crystal  symmetry  method  result
cubic NiO  -  EV93  spin polarization near the Fermi level 17.73 %
FePt6Ag  P4/mmm  SCAN  spin polarization near the Fermi level -4.57 %; maximum site-projected spin moment 3.498 μ_B
L12 VPd3  -  r²SCAN  spin polarization near the Fermi level 59.69 %; highest Γ-point phonon frequency of the simulation cell 246.7 cm^-1; maximum site-projected spin moment 1.676 μ_B
Ni6SiGa  P4/mmm  r²SCAN  spin polarization near the Fermi level -67.97 %; maximum site-projected spin moment 0.265 μ_B